| crystal | symmetry | theory | result |
|---|---|---|---|
| Se5Y4 | #87 | DFT-r2SCAN | width of the clear window above the lowest plasmon 0.66 eV; width of the hyperbolic range of photon energy 0.00 eV; chroma C* 22; lightness L* 36; redness a* 1; yellowness b* -22 |
| CsBiTe4 | P4/nbm | r2SCAN+rVV10 | volume 38.5 Å³ per atom |
| IrPTh | #156 | DFT-r2SCAN | net moment 0.00 μB per atom |
| CMnRe3 | #156 | DFT-r2SCAN | density 16.22 g/cm³; cohesive energy 6.62 eV/atom; states at Fermi level 0.506 per eV per atom |